First-principles data

PET-OMat-S (machine-learned potential) run on GaIn2P3 (space group P3m1) finished: unit-cell volume (Z = 1) = 147.5 Å³
r2SCAN+rVV10 run on Pd3AuTl2Se (space group I4/mmm) finished: unit-cell volume (Z = 4) = 548.0 Å³
EAM (force field) run on FeNiPt2 (space group P4/mmm) finished: unit-cell volume = 50.90 Å³, number of atoms in the cell = 4
r2SCAN+U run on AlCoO6Sm2 (space group P2_1/c) finished: unit-cell volume = 209.8 Å³, number of atoms in the cell = 20
HSE06 run on AcBLi2SSe3 (space group Cm) finished: unit-cell volume (Z = 2) = 334.5 Å³
PET-OMAD-S (machine-learned potential) run on Zr2TiC3 (space group Immm) finished: unit-cell volume = 141.9 Å³, number of formula units Z = 2, volume per atom = 11.83 Å³
r2SCAN+rVV10 run on BaCdCl4 (space group P4/nbm) finished: unit-cell volume (12 atoms) = 348.1 Å³
HSE06 run on As3Be3H3Mg2Zn (space group R3) finished: unit-cell volume (hexagonal axes) = 481.9 Å³, number of atoms in the cell = 36
PBEsol run on NbPd2V (space group P4/mmm) finished: unit-cell volume = 58.77 Å³, number of atoms in the cell = 4
r²SCAN run on Co2Fe4MnPd (space group I4/mmm) finished: unit-cell volume = 198.4 Å³, number of atoms in the cell = 16, volume per atom = 12.40 Å³
r²SCAN run on MnMoN2 (space group Pbcm) finished: unit-cell volume (Z = 4) = 160.6 Å³
GFN1-xTB (tight binding) run on Al2GaP2As (space group Cm) finished: unit-cell volume (Z = 4) = 524.6 Å³, volume per atom = 21.86 Å³
r2SCAN+D3(BJ) run on GeSe6Sn2 (space group C2/m) finished: unit-cell volume = 451.8 Å³, number of atoms in the cell = 18
LDA run on Ni2Si2Zr (space group I4/mmm) finished: unit-cell volume = 131.7 Å³, number of atoms in the cell = 10, volume per atom = 13.17 Å³
r²SCAN run on Ir13P2Ta3 (space group P4/mmm) finished: unit-cell volume = 264.1 Å³, number of atoms in the cell = 18
r²SCAN run on Ge2La3Ni2P (space group R-3m) finished: unit-cell volume (hexagonal axes, 24 atoms) = 548.6 Å³, volume per atom = 22.86 Å³